First-principles data

r2SCAN+rVV10 predicts that AlCrFeScTe$_{6}$ (space group P-1, #2) has a cell volume (20 atoms) of 582.6 Å³.

DFT (PBEsol) gives MoNbTa$_{4}$ (space group Amm2, #38) a volume of the conventional unit cell (Z = 2) of 206.1 Å³ and a volume per atom of 17.18 Å³.

r2SCAN-L gives D022 Ni$_{3}$V a conventional cell volume (8 atoms) of 88.72 Å³.

PET-OMAD-S+D3(BJ) (machine-learned potential) gives ordered Cs$_{0.5}$Rb$_{0.5}$SnCl$_{3}$ (space group P4/mmm, #123) a unit cell volume (10 atoms) of 321.1 Å³ and a volume per atom of 32.11 Å³.

rSCAN predicts that Hf$_{2}$PtZr (space group P4/mmm, #123) has a volume of the conventional unit cell of 80.11 Å³ and a number of atoms in the cell of 4.

hybrid DFT (HSE06) predicts that NbNi$_{4}$ (space group I4/m, #87) has a unit-cell volume of 116.8 Å³ and a number of formula units Z of 2.

DFT (r2SCAN) predicts that ordered Nb$_{0.4}$Ta$_{0.6}$ (space group C2/m, #12) has a unit-cell volume (10 atoms) of 180.4 Å³.

r2SCAN+U gives Ra2MnZrO6 (space group Fm-3m) a conventional cell volume (40 atoms) of 549.6 Å³.

hybrid DFT (HSE06) predicts that NaAgGa2Te4 (space group I-4) has a cell volume V of 521.8 Å³ and a number of formula units Z of 2.

DFT (r2SCAN) gives LiO$_{4}$ScTi (space group P4$_{3}$22, #95) a unit-cell volume of 315.0 Å³ and a number of atoms in the cell of 28.

DFT (PBEsol) gives ordered Sc$_{0.25}$Ga$_{0.25}$Al$_{0.5}$N (space group I-4, #82) a unit cell volume (16 atoms) of 185.4 Å³.

DFT (r2SCAN) predicts that HfTaGaC (space group P-3m1) has a volume of the conventional unit cell (Z = 2) of 121.1 Å³.

r2SCAN+D3(BJ) predicts that P$_{8}$S$_{9}$ (space group R-3m, #166) has a unit cell volume (hexagonal axes, 51 atoms) of 928.1 Å³.

r2SCAN+rVV10 gives PbCdS2 (space group P4/mmm) a unit cell volume of 92.64 Å³, a number of formula units Z of 1 and a volume per atom of 23.16 Å³.

DFT (PBE) predicts that Al$_{4}$As$_{3}$Sb (space group P-43m, #215) (remark: doubtful) has a conventional cell volume of 201.0 Å³ and a number of formula units Z of 1.

DFT (r2SCAN) gives Cs$_{2}$Ca$_{2}$P$_{6}$O$_{18}$·2H$_{2}$O (space group P2$_{1}$/c, #14) a unit cell volume of 987.4 Å³ and a number of atoms in the cell of 68.

DFT (PBEsol) gives Ag2PSe4 (space group I-42m) (remark: doubtful: it relaxed to a cell whose proportions differ from the given one's by over 8%) a unit cell volume (Z = 2) of 369.3 Å³.

hybrid DFT (HSE06) predicts that Be$_{3}$SeTe$_{3}$Zn (space group Pm, #6) has a conventional cell volume (Z = 1) of 180.6 Å³.

DFT (PBEsol) predicts that AgF$_{2}$LiPb$_{2}$Te$_{2}$ (space group P-4m2, #115) has a volume of the unit cell of 172.6 Å³ and a number of formula units Z of 1.

LDA+U predicts that Sc2ZnSiO6 (space group R3) has a unit cell volume (hexagonal axes, Z = 3) of 295.3 Å³ and a volume per atom of 9.844 Å³.

DFT (r2SCAN) predicts that Hf$_{5}$Pd$_{3}$ (space group P4/mmm, #123) has a unit cell volume (Z = 1) of 152.7 Å³.

PET-MAD-S 1.6 (machine-learned potential) predicts that AsGa$_{3}$P$_{2}$ (space group I-4m2, #119) has a unit cell volume of 252.7 Å³, a number of atoms in the cell of 12 and a volume per atom of 21.06 Å³.

PBE+U gives CrFNa$_{2}$O$_{2}$ (space group P-3m1, #164) a unit cell volume of 134.9 Å³, a number of atoms in the cell of 12 and a volume per atom of 11.24 Å³.

rVV10 gives Bi$_{2}$SbScTe$_{6}$ (space group Pm, #6) a unit cell volume (Z = 1) of 344.5 Å³.